Calculated properties

With r2SCAN meta-GGA, we obtain for Ti2IrZn5 [Pbam] a plasma frequency of 3.57 eV, a rms Fermi velocity of 3.81 ×10⁵ m/s, a resistivity times mean free path of 15.5 ×10⁻¹⁶ Ω m², a lowest plasma frequency of 2.00 eV, a highest plasma frequency of 5.17 eV and a resistivity times mean free path along best axis of 7.54 ×10⁻¹⁶ Ω m². Calculations on Zr$_{6}$TiRh$_{5}$ [Immm] with r2SCAN meta-GGA yield a plasma frequency of 3.29 eV, a rms Fermi velocity of 3.05 ×10⁵ m/s, a resistivity times mean free path of 15.1 ×10⁻¹⁶ Ω m², a lowest plasma frequency of 2.92 eV, a highest plasma frequency of 3.73 eV and a resistivity times mean free path along best axis of 12.6 ×10⁻¹⁶ Ω m². With r2SCAN meta-GGA, we obtain for Ca$_{3}$Ni$_{4}$Al$_{4}$ [I-43m] a plasma frequency of 2.84 eV, a rms Fermi velocity of 3.61 ×10⁵ m/s and a resistivity times mean free path of 22.8 ×10⁻¹⁶ Ω m². Calculations on Zr$_{4}$NbC$_{5}$ [I4/mmm] with r2SCAN meta-GGA yield a plasma frequency of 4.28 eV, a rms Fermi velocity of 6.59 ×10⁵ m/s, a resistivity times mean free path of 18.0 ×10⁻¹⁶ Ω m², a lowest plasma frequency of 4.17 eV, a highest plasma frequency of 4.50 eV and a resistivity times mean free path along best axis of 16.8 ×10⁻¹⁶ Ω m². Calculations on YRhAu$_{2}$ [I4/mmm] with r2SCAN meta-GGA yield a plasma frequency of 3.70 eV, a rms Fermi velocity of 5.71 ×10⁵ m/s, a resistivity times mean free path of 22.2 ×10⁻¹⁶ Ω m², a lowest plasma frequency of 3.36 eV, a highest plasma frequency of 4.32 eV and a resistivity times mean free path along best axis of 16.5 ×10⁻¹⁶ Ω m². With r2SCAN meta-GGA, we obtain for CdP3 [Pmmn] a plasma frequency of 4.14 eV, a rms Fermi velocity of 12.5 ×10⁵ m/s, a resistivity times mean free path of 37.5 ×10⁻¹⁶ Ω m², a lowest plasma frequency of 0.33 eV, a highest plasma frequency of 7.14 eV and a resistivity times mean free path along best axis of 12.7 ×10⁻¹⁶ Ω m². Calculations on ScCoIr [Imma] with r2SCAN meta-GGA yield a plasma frequency of 3.79 eV, a rms Fermi velocity of 3.69 ×10⁵ m/s, a resistivity times mean free path of 14.3 ×10⁻¹⁶ Ω m², a lowest plasma frequency of 3.67 eV, a highest plasma frequency of 4.02 eV and a resistivity times mean free path along best axis of 13.5 ×10⁻¹⁶ Ω m². With r2SCAN meta-GGA, we obtain for Zr$_{2}$Pd$_{3}$Pt$_{4}$ [C2/m] a plasma frequency of 3.23 eV, a rms Fermi velocity of 3.51 ×10⁵ m/s, a resistivity times mean free path of 18.8 ×10⁻¹⁶ Ω m², a lowest plasma frequency of 2.91 eV, a highest plasma frequency of 3.51 eV and a resistivity times mean free path along best axis of 16.4 ×10⁻¹⁶ Ω m².